Calculations on NaCaP (space group P4/nmm) with r2SCAN meta-GGA yield a unit cell volume of 137.7 Å³ and a number of atoms in the cell of 6.
With r2SCAN meta-GGA, we obtain for Ir3Ge7 (space group Im-3m) a cell volume (40 atoms) of 659.6 Å³.
With Stillinger-Weber (force field), we obtain for Zn$_3$Hg$_3$Se$_2$S$_2$Te$_2$ (space group Cm) a cell volume (Z = 2) of 628.7 Å³.
With DFT (PBEsol), we obtain for HgCdAg$_2$As$_2$S$_6$ (space group P1) a unit-cell volume of 257.5 Å³ and a number of formula units Z of 1.
With r2SCAN meta-GGA, we obtain for ZrTa2Ru3 (space group P4/mmm) a conventional cell volume (Z = 1) of 98.40 Å³.
Calculations on In4PAs2Sb (space group Pmm2) with DFT (PBEsol) yield a unit cell volume of 232.2 Å³ and a number of formula units Z of 1.
Calculations on pilsenite (Bi$_4$Te$_3$) with r²SCAN+D4 yield a unit cell volume (hexagonal axes) of 734.4 Å³ and a number of atoms in the cell of 21.
Calculations on SiO$_2$ (space group C222$_1$) with rigid-ion Morse (force field) yield a conventional cell volume (Z = 8) of 364.9 Å³.